MoW metallic glass (atomic ratio Mo:W = 79:21) was studied in r2SCAN (remark: a learned potential made the glass; some cells are partly ordered), where its S$_{vib}$(300 K) equals 4.14 k_B per atom and its zero-point energy equals 29.8 meV atom⁻¹. Within r2SCAN+rVV10, a-La–Hf–O (21.8 at.% La, 15.2 at.% Hf and 63 at.% O) (remark: a learned potential made the glass) is found to have a S$_{vib}$(300 K) of 2.91 k_B per atom and a zero-point energy of 56.2 meV atom⁻¹. amorphous Si76Zr15Al9 oxide was studied in r2SCAN+rVV10 (remark: a learned potential made the glass; the cells have voids), where its S$_{vib}$(300 K) equals 1.80 k_B per atom and its zero-point energy equals 98.1 meV atom⁻¹. Within r2SCAN, FeYCoGa metallic glass (atomic ratio Fe:Y:Co:Ga = 48:19:17:16) (remark: a learned potential made the glass) is found to have a S$_{vib}$(300 K) of 4.03 k_B per atom and a zero-point energy of 31.4 meV atom⁻¹. amorphous Si52B36Sr12 oxide was studied in r2SCAN+rVV10 (remark: a learned potential made the glass), where its S$_{vib}$(300 K) equals 1.82 k_B per atom and its zero-point energy equals 108 meV atom⁻¹. Within r2SCAN+rVV10, amorphous Ge31Te56Se13 (remark: a learned potential made the glass) is found to have a S$_{vib}$(300 K) of 5.53 k_B per atom and a zero-point energy of 21.5 meV atom⁻¹. a-WSiN (atomic ratio W:Si:N = 56:5:39) was studied in r2SCAN (remark: a learned potential made the glass), where its S$_{vib}$(300 K) equals 2.98 k_B per atom and its zero-point energy equals 58.2 meV atom⁻¹. a-Hf–Zr–La–Ti–O (10.7 at.% Hf, 10 at.% Zr, 7.3 at.% La, 6.6 at.% Ti and 65.5 at.% O) was studied in r2SCAN+rVV10 (remark: a learned potential made the glass), where its S$_{vib}$(300 K) equals 2.45 k_B per atom and its zero-point energy equals 65.9 meV atom⁻¹. Within r2SCAN+rVV10, amorphous Si60Sr40 oxide (remark: a learned potential made the glass) is found to have a S$_{vib}$(300 K) of 2.24 k_B per atom and a zero-point energy of 85.9 meV atom⁻¹. a-Al–Si–B–O (26.2 at.% Al, 9.9 at.% Si, 1.9 at.% B and 62 at.% O) was studied in r2SCAN+rVV10 (remark: a learned potential made the glass), where its S$_{vib}$(300 K) equals 1.60 k_B per atom and its zero-point energy equals 97.1 meV atom⁻¹. a-Si:H (50 at.% Si and 50 at.% H, 2.073 g/cc) was studied in r2SCAN+rVV10 (remark: a learned potential made the glass), where its S$_{vib}$(300 K) equals 1.59 k_B per atom and its zero-point energy equals 139 meV atom⁻¹. Within r2SCAN+rVV10, amorphous Al57Si25Mg18 oxide (remark: a learned potential made the glass) is found to have a S$_{vib}$(300 K) of 1.66 k_B per atom and a zero-point energy of 92.3 meV atom⁻¹. Within r2SCAN+rVV10, a-Zr–Bi–Ti–O (17.5 at.% Zr, 9.8 at.% Bi, 7.7 at.% Ti and 65 at.% O) (remark: a learned potential made the glass) is found to have a S$_{vib}$(300 K) of 2.53 k_B per atom and a zero-point energy of 64.7 meV atom⁻¹. Within r2SCAN+rVV10, a-SbTeS (atomic ratio Sb:Te:S = 53:28:19) (remark: a learned potential made the glass) is found to have a S$_{vib}$(300 K) of 5.54 k_B per atom and a zero-point energy of 21.4 meV atom⁻¹. Within r2SCAN+rVV10, a-Si–Al–Ge–O (17.9 at.% Si, 14.3 at.% Al, 3.6 at.% Ge and 64.3 at.% O) (remark: a learned potential made the glass) is found to have a S$_{vib}$(300 K) of 1.76 k_B per atom and a zero-point energy of 96.8 meV atom⁻¹. Within r2SCAN, FeCuB metallic glass (atomic ratio Fe:Cu:B = 61:10:29) (remark: a learned potential made the glass) is found to have a S$_{vib}$(300 K) of 2.80 k_B per atom and a zero-point energy of 54.5 meV atom⁻¹. Within r2SCAN+rVV10, a-GeTeS (atomic ratio Ge:Te:S = 5:45:50) (remark: a learned potential made the glass) is found to have a S$_{vib}$(300 K) of 4.91 k_B per atom and a zero-point energy of 29.8 meV atom⁻¹. Within r2SCAN+rVV10, a-SiC$_{10.375}$N$_{1.125}$ (2.609 g/cc) (remark: a learned potential made the glass) is found to have a S$_{vib}$(300 K) of 0.760 k_B per atom and a zero-point energy of 154 meV atom⁻¹. Within r2SCAN+rVV10, a-Al–Ti–O (26 at.% Al, 11.7 at.% Ti and 62.3 at.% O) (remark: a learned potential made the glass) is found to have a S$_{vib}$(300 K) of 1.70 k_B per atom and a zero-point energy of 86.0 meV atom⁻¹. amorphous Ti56Zr44 oxide was studied in r2SCAN+rVV10 (remark: a learned potential made the glass), where its S$_{vib}$(300 K) equals 2.08 k_B per atom and its zero-point energy equals 72.5 meV atom⁻¹. a-Ba–Zr–La–O (14.9 at.% Ba, 12.9 at.% Zr, 12.5 at.% La and 59.6 at.% O) was studied in r2SCAN+rVV10 (remark: a learned potential made the glass), where its S$_{vib}$(300 K) equals 3.18 k_B per atom and its zero-point energy equals 51.4 meV atom⁻¹. a-Zn–Ga–In–O (30.9 at.% Zn, 11.5 at.% Ga, 3.7 at.% In and 53.8 at.% O) was studied in r2SCAN+rVV10 (remark: a learned potential made the glass), where its S$_{vib}$(300 K) equals 2.72 k_B per atom and its zero-point energy equals 61.3 meV atom⁻¹. Within r2SCAN+rVV10, a-Al–Nb–O (31.6 at.% Al, 6 at.% Nb and 62.4 at.% O) (remark: a learned potential made the glass) is found to have a S$_{vib}$(300 K) of 1.67 k_B per atom and a zero-point energy of 87.6 meV atom⁻¹. Within r2SCAN+rVV10, a-Hf–Al–O–N (24.6 at.% Hf, 16.4 at.% Al, 29.5 at.% O and 29.5 at.% N) (remark: a learned potential made the glass) is found to have a S$_{vib}$(300 K) of 2.15 k_B per atom and a zero-point energy of 76.7 meV atom⁻¹. Within r2SCAN+rVV10, a-GeAsTeSe (atomic ratio Ge:As:Te:Se = 24:41:27:8) (remark: a learned potential made the glass) is found to have a S$_{vib}$(300 K) of 4.98 k_B per atom and a zero-point energy of 25.6 meV atom⁻¹. a-SiN:H (72 at.% Si, 6 at.% N and 22 at.% H, 1.981 g/cc) was studied in r2SCAN+rVV10 (remark: a learned potential made the glass), where its S$_{vib}$(300 K) equals 2.06 k_B per atom and its zero-point energy equals 97.0 meV atom⁻¹. Within r2SCAN+rVV10, a-La–Zr–O–N (22.6 at.% La, 15 at.% Zr, 59.3 at.% O and 3.1 at.% N) (remark: a learned potential made the glass) is found to have a S$_{vib}$(300 K) of 2.84 k_B per atom and a zero-point energy of 56.2 meV atom⁻¹. a-Al–Hf–Mg–O (24.3 at.% Al, 9.4 at.% Hf, 5.5 at.% Mg and 60.8 at.% O) was studied in r2SCAN+rVV10 (remark: a learned potential made the glass), where its S$_{vib}$(300 K) equals 1.86 k_B per atom and its zero-point energy equals 82.3 meV atom⁻¹. Within r2SCAN+rVV10, a-SbTeSe (atomic ratio Sb:Te:Se = 33:31:36) (remark: a learned potential made the glass) is found to have a S$_{vib}$(300 K) of 5.75 k_B per atom and a zero-point energy of 19.3 meV atom⁻¹. amorphous Ge23In5Te72 was studied in r2SCAN+rVV10 (remark: a learned potential made the glass), where its S$_{vib}$(300 K) equals 5.80 k_B per atom and its zero-point energy equals 19.4 meV atom⁻¹. Within r2SCAN+rVV10, a-GeSbSe (atomic ratio Ge:Sb:Se = 15:18:67) (remark: a learned potential made the glass) is found to have a S$_{vib}$(300 K) of 5.11 k_B per atom and a zero-point energy of 25.4 meV atom⁻¹. Within r2SCAN+rVV10, a-Zr–Ta–Al–Si–O (15.7 at.% Zr, 9.5 at.% Ta, 5.9 at.% Al, 1.6 at.% Si and 67.3 at.% O) (remark: a learned potential made the glass) is found to have a S$_{vib}$(300 K) of 2.19 k_B per atom and a zero-point energy of 74.7 meV atom⁻¹.